Computed values

DFT (PBE) predicts that As3 K2 Re3 in P-6m2 has a net magnetic moment of 0.00 μB per formula unit. PBE+U predicts that As1 Bi1 Mn2 O6 in Cmc2_1 has a total spin moment per formula unit of 0.00 μB. r2SCAN meta-GGA predicts that Ge2 N8 Si1 Ti1 Zn4 in P2 has a magnetic moment per formula unit of 0.00 μB. r2SCAN meta-GGA predicts that SrBrO2(ClO2) in Cm has a net magnetic moment of 0.00 μB per formula unit.